Computed values

HSE predicts that Cs3Nb2Br9 (P63/mmc) has a calculated direct gap E$_g$^dir of 1.19 eV.
HSE gives Ag$_2$Al$_2$TeSe$_3$ (C2) a calculated direct gap E$_g$^dir of 2.18 eV and a calculated energy gap including spin-orbit interaction of 2.09 eV.
r2SCAN+rVV10 gives Cs2LiCmI6 (Fm-3m) a calculated direct gap E$_g$^dir of 2.78 eV.
r2SCAN+rVV10 gives CaSn4Te5 (I4/mmm) a calculated direct gap E$_g$^dir of 0.37 eV and a calculated energy gap including spin-orbit interaction of 0.17 eV.
HSE predicts that Cs$_2$LiGaCl$_6$ (P$\bar{3}$m1) has a calculated direct gap E$_g$^dir of 4.91 eV and a calculated energy gap including spin-orbit interaction of 4.90 eV.
HSE06+D3 gives beryllium telluride (F$\bar{4}$3m) a calculated direct gap E$_g$^dir of 4.42 eV, a calculated energy gap including spin-orbit interaction of 2.21 eV, a volumetric mass density of 5.33 g/cm³ and a formation energy with respect to competing phases of -451 meV atom⁻¹. In the lab, it shows a smallest direct gap of 4.1 eV (zinc blende, 300 K, optical reflection), a band gap of 2.8 eV and a density of 5.09 g/cm³.
HSE gives CuCd$_2$GaTe$_4$ (I$\bar{4}$2m) a calculated direct gap E$_g$^dir of 1.33 eV.
r²SCAN predicts that Cu$_2$Ta$_4$O$_{11}$ (C2/c) has a calculated direct gap E$_g$^dir of 1.67 eV and a calculated energy gap including spin-orbit interaction of 1.42 eV.
HSE predicts that Cs3La2YO6 (C2/m) has a calculated direct gap E$_g$^dir of 4.03 eV and a calculated energy gap including spin-orbit interaction of 3.93 eV.
HSE predicts that Fr$_2$Cd$_2$S$_3$ (C2/m) has a calculated direct gap E$_g$^dir of 2.24 eV, a calculated energy gap including spin-orbit interaction of 2.20 eV and a calculated minimum vertical band gap in the presence of SOC of 2.20 eV.
r²SCAN predicts that La$_3$BiS$_6$ (Pmn2$_1$) has a calculated direct gap E$_g$^dir of 1.65 eV.
HSE gives GdCdTiSbO$_7$ (Imma) a calculated direct gap E$_g$^dir of 4.65 eV and a calculated energy gap including spin-orbit interaction of 4.47 eV.
r2SCAN+rVV10 gives Cs$_3$CeEr$_2$S$_6$ (C2/m) (remark: 4f levels left out) a calculated direct gap E$_g$^dir of 0.60 eV.
HSE predicts that BaIn$_4$Te$_7$ (P4/mbm) has a calculated direct gap E$_g$^dir of 0.66 eV and a calculated energy gap including spin-orbit interaction of 0.48 eV.
GW (G0W0@r2SCAN) gives SrGe(BO$_3$)$_2$ (R$\bar{3}$) a calculated direct gap E$_g$^dir of 8.09 eV, a quasiparticle renormalization factor Z at the VBM of 0.80, a Z$_{CBM}$ of 0.85, a calculated energy gap including spin-orbit interaction of 7.77 eV and a calculated minimum vertical band gap in the presence of SOC of 8.08 eV.
r2SCAN+rVV10 gives C$_{12}$H$_{11}$BrO$_4$S (P$\bar{1}$) a calculated direct gap E$_g$^dir of 3.53 eV.
HSE gives AuSb2H4F16 (P-1) a calculated direct gap E$_g$^dir of 3.88 eV and a calculated energy gap including spin-orbit interaction of 3.07 eV.
r2SCAN+U+rVV10 predicts that KTiCl$_4$ (C2/c) has a calculated direct gap E$_g$^dir of 1.67 eV.
r2SCAN+rVV10 gives C$_{24}$H$_{10}$F$_{10}$Hg (P$\bar{1}$) a calculated direct gap E$_g$^dir of 3.54 eV and a calculated energy gap including spin-orbit interaction of 3.50 eV.
HSE gives KPdF$_5$ (C2/c) a calculated direct gap E$_g$^dir of 2.79 eV and a calculated energy gap including spin-orbit interaction of 2.73 eV.
r²SCAN gives Na$_3$PtO$_4$ (I4/m) a calculated direct gap E$_g$^dir of 0.94 eV.
HSE gives Cs2KBi2Br9 (P-3m1) a calculated direct gap E$_g$^dir of 3.15 eV, a calculated energy gap including spin-orbit interaction of 2.24 eV and a calculated minimum vertical band gap in the presence of SOC of 2.42 eV.
HSE gives calcium-ferrite-type CaGa$_2$O$_4$ a calculated direct gap E$_g$^dir of 5.18 eV.
HSE predicts that magnesium nickel hydride (C2/c) has a calculated direct gap E$_g$^dir of 2.63 eV. Experimentally, Mg2NiH4 (C2/c) has a band gap of 1.68 eV (low-temperature monoclinic, powder, resistivity and reflection).